HISS run on tetragonal Ti₂CoAl₃ in P4/mmm, on the lattice of Mn2CoAl3 finished: calculated band gap Eg = 0.00 eV